Q: What does r²SCAN give for Hf4N3 in R3m, rhombohedral?
A: The unit cell volume (hexagonal axes, Z = 3) is 277.6 Å³.

Task: estimate the r²SCAN result for CuBS2 in P-4m2, tetragonal.
Answer: unit cell volume (4 atoms) 56.44 Å³

Task: estimate the PBEsol result for ZrCuGe2 in P4/nmm.
Answer: unit cell volume 128.7 Å³, number of atoms in the cell 8 and volume per atom 16.09 Å³

Q: What does PBEsol give for Sc6Bi5Te in C2/m, monoclinic?
A: The unit cell volume is 621.6 Å³ and the number of atoms in the cell is 24.

Task: estimate the r²SCAN result for NaLi3B4C4 in P-6m2.
Answer: unit cell volume 98.72 Å³, number of formula units Z 1 and volume per atom 8.227 Å³

Task: estimate the PBE result for LiScPdIn in F-43m, cubic.
Answer: unit cell volume 284.6 Å³ and number of formula units Z 4

Task: estimate the PET-OMat-S (machine-learned potential) result for NiZn13 in C2/m, monoclinic.
Answer: unit cell volume (28 atoms) 408.9 Å³

Task: estimate the r²SCAN result for strontium tungstate (SrWO4) in P2/c, monoclinic.
Answer: unit cell volume (12 atoms) 168.4 Å³ and volume per atom 14.03 Å³

Q: What does LDA give for indium(I) bromide (InBr) in Cmcm, orthorhombic?
A: The unit cell volume (8 atoms) is 232.7 Å³.

Task: estimate the r²SCAN result for Co9Ni2Ir in P-62m.
Answer: unit cell volume 132.3 Å³ and number of formula units Z 1

Q: What does SevenNet-l3i5 (machine-learned potential) give for Ge3Si6C in R3m?
A: The unit cell volume (hexagonal axes, 30 atoms) is 576.0 Å³.

Q: What does r²SCAN give for KNb2O5 in C2/m, monoclinic?
A: The unit cell volume (Z = 6) is 642.7 Å³.

Task: estimate the r²SCAN result for VNi in Cmmm, orthorhombic.
Answer: unit cell volume (Z = 4) 94.14 Å³

Task: estimate the PBE result for PrPt2O4 in I41/a, tetragonal.
Answer: unit cell volume (28 atoms) 371.3 Å³ and volume per atom 13.26 Å³

Q: What does HSEsol give for CoAu2Sn2 in P3m1?
A: The unit cell volume is 93.21 Å³ and the number of atoms in the cell is 5.

Task: estimate the r²SCAN result for Rb2Mn3O4 in Ibam.
Answer: unit cell volume (36 atoms) 577.1 Å³

Q: What does PBEsol give for Sc3Zr in Pm-3m, cubic?
A: The unit cell volume (4 atoms) is 91.43 Å³.

Q: What does HSE06 give for Li2CaZrF8 in I-4?
A: The unit cell volume (24 atoms) is 276.5 Å³.

Task: estimate the r²SCAN+rVV10 result for Ba3SbP in P21/c, monoclinic.
Answer: unit cell volume 790.4 Å³ and number of formula units Z 4

Task: estimate the PBE result for PtNiAlAs in Pmn21, orthorhombic.
Answer: unit cell volume 121.6 Å³ and number of atoms in the cell 8

Task: estimate the r²SCAN result for SrZr3N4 in R-3m, rhombohedral.
Answer: unit cell volume (hexagonal axes, 24 atoms) 317.3 Å³ and volume per atom 13.22 Å³

Q: What does PBEsol give for BaCaAu2Bi2 in C2/m, monoclinic?
A: The unit cell volume is 340.7 Å³, the number of atoms in the cell is 12 and the volume per atom is 28.39 Å³.

Q: What does PET-MAD-S 1.6+D3(BJ) (machine-learned potential) give for CaCl2 in R-3m?
A: The unit cell volume (hexagonal axes, 9 atoms) is 245.9 Å³.

Task: estimate the HSE06 result for K2PbMnV2O8 in P-3m1, trigonal.
Answer: unit cell volume 203.5 Å³ and number of formula units Z 1